Computed values

Be₄GeTe₅ (P3m1)
functional: r²SCAN+rVV10, harmonic
lowest optical phonon at Γ (negative if imaginary) by r2SCAN: 23 cm⁻¹
highest phonon at Γ without the LO shift by r2SCAN: 493 cm⁻¹
lowest phonon among the waves that double the cell (negative if imaginary) by r2SCAN: 13 cm⁻¹
most imaginary phonon (negative, or 0 if there is none) by r2SCAN: 0 cm⁻¹
top of the phonon spectrum by r2SCAN: 523 cm⁻¹
mean phonon frequency by r2SCAN: 242 cm⁻¹

Mg6CdAl (P4/mmm)
functional: OFR2
energy of formation: -0.02 eV per atom

53HfO₂·47ZrO₂ glass
functional: r²SCAN+rVV10
remark: a learned potential made the glass
electronic dielectric constant: 4.58
static dielectric constant: 22.7

Ca₂Rh₂Cd intermetallic (Immm)
functional: r²SCAN
mean Bader basin volume (Ca): 14.2 Å³
mean Bader basin volume (Rh): 27.7 Å³
mean Bader basin volume (Cd): 24.1 Å³

MgHgZnSe₃ (magnesium mercury zinc selenide) (Cm)
functional: PBEsol
bulk modulus: 54 GPa

B-ditantalum pentoxide, In_Ta center
functional: HSE06
remark: further charges may be stable
zero phonon line (electron capture at charge -1): 3.43 eV
relaxation energy (electron capture at charge -1): 1.65 eV
mean phonon energy (electron capture at charge -1): 51 meV
lower bound on the Huang Rhys factor (electron capture at charge -1): 32.6
classical barrier to nonradiative capture (electron capture at charge -1): 0.48 eV
emission peak if radiative (electron capture at charge -1): 1.78 eV

ordered AgTe₀.₅S₁.₅ (Cc), Sᵢ center
functional: HSE06
transition level above valence band (+1/0): 0.58 eV
transition level below conduction band (+1/0): 1.69 eV
transition level above valence band (0/-1): 1.72 eV
transition level below conduction band (0/-1): 0.55 eV
transition level above valence band (-1/-2): 2.16 eV
transition level below conduction band (-1/-2): 0.11 eV

C₁₆H₄₈Si₈ (P-1)
functional: r²SCAN+rVV10
energy above hull: 57 meV/atom
cohesive energy: 4.00 eV/atom
density: 1.10 g/cm³

Ca₂Ru₀.₅Sb₁.₅O₇ (Fd-3m), statistically disordered mixed crystal
functional: r²SCAN
mean nearest neighbour distances (Ru–O): 1.95 Å
mean nearest neighbour distances (Sb–O): 1.98 Å

strontium iron arsenide (I4/mmm)
functional: vdW-DF2
remark: in its own antiferromagnetic order
net moment: 0.00 μB per atom

Co2ZnAl3 (P4/mmm)
functional: r²SCAN
permittivity at 633 nm (ε1): -1.8
permittivity at 633 nm (ε2): 22

LaAlO3, La migration by the vacancy mechanism, rhombohedral, charge -3
functional: RPA+ on r²SCAN's orbitals
remark: In 80 sites r2SCAN's value is 5.07 eV, so it may not be converged with the cell's size; not checked against measurements
migration barrier (one hop, over the shortest distance, 3.79 Å): 5.25 eV

YZr2N3 (I4/mmm)
functional: LDA
density of states within about 0.2 eV of the Fermi level: 0.274 states/eV per atom

SmCuGa₃ intermetallic (I4mm)
functional: r²SCAN
interband ε2 (0.5 eV): 26
interband ε2 (0.75 eV): 46
interband ε2 (1 eV): 36
interband ε2 (1.25 eV): 39
interband ε2 (1.5 eV): 29
interband ε2 (2 eV): 33

Ba2AuAs (R-3m)
functional: PBEsol
remark: doubtful
hole mass (harmonic mean over directions): 0.694 m_e

ZnNiF₅ (zinc nickel fluoride) (C2/c)
functional: r²SCAN+U
mean Bader basin volume (Zn): 8.6 Å³
mean Bader basin volume (Ni): 7.2 Å³
mean Bader basin volume (F): 13.1 Å³

Y₆MnTe₂ (yttrium manganese telluride) (P-62m)
functional: r²SCAN+rVV10
bulk modulus: 57 GPa

Bi₂SnSe₄ (bismuth tin selenide) (R-3m)
functional: r²SCAN+rVV10
mean electron mass: 0.20 electron masses

K2(H6TeO6)(SeO4) (C2/c)
functional: r²SCAN
energy above hull: 0.0 meV/atom
cohesive energy: 3.67 eV/atom
density: 3.05 g/cm³
formation energy with spin-orbit coupling: -1.222 eV/atom

Sr₂CaMg₃Sn₄ intermetallic (P-4m2)
functional: r²SCAN
mean interband ε2 from 800 to 2500 nm: 9.3

Ti₂V₃Fe intermetallic (R-3m)
functional: PBEsol
elastic constant C33: 272.8 GPa
elastic constant C44: 71.81 GPa
Poisson's ratio (Hill average): 0.345
longitudinal speed of sound in a polycrystal: 6.637 km/s
transverse speed of sound in a polycrystal: 3.227 km/s
elastic Debye temperature: 451.2 K

Pb₂SnS₄ (lead tin sulfide) (Cmmm)
functional: HSE06
theoretical least direct gap: 0.79 eV
theoretical band gap with spin-orbit coupling: 0.31 eV
theoretical least direct gap with spin-orbit coupling: 0.76 eV

Sr2Ir4InGa3 (P-4m2)
functional: r²SCAN
permittivity at 633 nm (ε1): -3.6
permittivity at 633 nm (ε2): 24

LaRh₃Sn₂ intermetallic (Imma)
functional: r²SCAN
nearest neighbours (Rh–Sn): 2.63 Å
nearest neighbours (La–Rh): 3.30 Å

TiWP₂ (titanium tungsten phosphide) (Imm2)
functional: r²SCAN
bulk modulus: 197 GPa

Hf₄CuSi₄ (hafnium copper silicide) (C2/m)
functional: r²SCAN
elastic constant (C11): 354 GPa
elastic constant (C12): 90.6 GPa
elastic constant (C13): 65.0 GPa
elastic constant (C22): 257 GPa
elastic constant (C23): 115 GPa
elastic constant (C33): 303 GPa

RuAl₂ intermetallic (I4/mmm), n-type carriers
functional: HSE06 + spin-orbit coupling
highest power factor over relaxation time (300 K): 35 ×10¹⁰ W/(m K² s)
highest power factor over relaxation time (600 K): 90 ×10¹⁰ W/(m K² s)
highest power factor over relaxation time (900 K): 130 ×10¹⁰ W/(m K² s)

La₁₂Co₅Pt intermetallic (C2/m)
functional: r²SCAN+rVV10
net moment: 0.07 μB per atom

VBO₄ (P2/c)
functional: r²SCAN
density: 2.94 g/cm³
energy above competing phases: 8 meV/atom
cohesive energy: 6.17 eV/atom

niobium(IV) telluride (C2/m)
functional: r²SCAN+rVV10
exfoliation energy: 28.5 meV/Å²
exfoliation energy: 113 meV/atom
layer states at Fermi level: 0.53 per eV per atom
layer work function: 4.98 eV
layer thickness between outermost nuclei: 4.08 Å

Cs₃NaS (cesium sodium sulfide) (Pm-3m)
functional: HSE06
theoretical band gap: 0.61 eV

stannite copper zinc tin selenide
functional: r²SCAN
mean on site force constant (Cu): 63 N/m
mean on site force constant (Zn): 88 N/m
mean on site force constant (Sn): 169 N/m
mean on site force constant (Se): 130 N/m